Simulation summary

[TM] LaCuSi (P6₃/mmc), uniaxial strain ε = -4.5% along [112̄0]: DOS near E_F (about ±0.2 eV) = 0.777 states/eV per atom
[r2SCAN+rVV10] MnAs₂Se₄ (C2/m): modulus of elasticity in shear = 13.1 GPa, elastic modulus = 34.3 GPa, Poisson coefficient = 0.31, crystal density = 5.21 g/cm³, hydrostatic bulk modulus = 25.3 GPa, A^U = 9.4
[r2SCAN+rVV10] C₈H₅FeNO₂S (P1̄): mean Bader charge on nitrogen atoms = -1.30 e, mean Bader charge on hydrogen atoms = 0.12 e, mean Bader charge on iron atoms = 0.90 e, mean Bader charge on carbon atoms = 0.25 e, mean Bader charge on oxygen atoms = -1.20 e, mean Bader charge on sulfur atoms = 0.16 e
[r²SCAN] Zr2Fe2Ni5 (C2/m): NN Fe–Fe separation = 2.32 angstrom, Fe–Ni nearest-neighbor distance = 2.40 angstrom, NN Ni–Ni separation = 2.40 angstrom, Zr–Ni nearest-neighbor distance = 2.71 angstrom